formula & space group & theory & result \\
\hline
RhPt$_{5}$ & C2/m, monoclinic & DFT-r2SCAN & cell volume 180.4 Å³; number of atoms in the cell 12 \\
BaPdAu$_{2}$ & R$\bar{3}$m, rhombohedral & r2SCAN+SOC & cell volume (hexagonal axes) 306.5 Å³; number of atoms in the cell 12 \\
Zr2SnSSe5 & P3m1 & DFT (LDA) & cell volume 213.9 Å³; number of formula units Z 1 \\
CdSiNSb & P3m1, trigonal & DFT-r2SCAN & cell volume 84.90 Å³; number of formula units Z 1 \\
BaMg$_{2}$S$_{3}$ & P$\bar{3}$m1, trigonal & DFT-r2SCAN & cell volume 132.0 Å³; number of atoms in the cell 6; volume per atom 22.01 Å³ \\
Ta3NbPt & Cm & DFT-r2SCAN & cell volume (Z = 2) 172.6 Å³ \\
GeS & P6$_{3}$mc, hexagonal & DFT-PBE & cell volume (4 atoms) 103.0 Å³; volume per atom 25.75 Å³ \\
ScInS$_{2}$ & R$\bar{3}$m, rhombohedral & DFT-HSE06 & cell volume (hexagonal axes, 12 atoms) 273.1 Å³; volume per atom 22.76 Å³ \\
ScIn$_{3}$N$_{4}$ & Pm$\bar{3}$m, cubic & PET-MAD-S 1.6 (machine-learned potential) & cell volume (8 atoms) 98.17 Å³ \\
PdNiSn & P2$_{1}$/m, monoclinic & DFT-r2SCAN & cell volume 93.70 Å³; number of atoms in the cell 6 \\
beta-LiGaO$_{2}$ & - & DFT-r2SCAN & cell volume (Z = 4) 171.5 Å³; volume per atom 10.72 Å³ \\
PtSeTe & P3m1, trigonal & PBE+D3(BJ) & cell volume 65.23 Å³; number of atoms in the cell 3; volume per atom 21.74 Å³ \\
Mn2Rh3C4 & P63/mmc & DFT-PBE & cell volume (Z = 2) 176.8 Å³ \\
Zn$_{2}$SSe & I$\bar{4}$2d, tetragonal & TM & cell volume 333.5 Å³; number of formula units Z 4 \\
MgZnO2 & Pmn21 & MACE-MPA-0 (machine-learned potential) & cell volume (8 atoms) 98.05 Å³ \\
Al$_{3}$InGa$_{2}$Te$_{6}$ & Cm, monoclinic & DFT (LDA) & cell volume 600.7 Å³; number of formula units Z 2 \\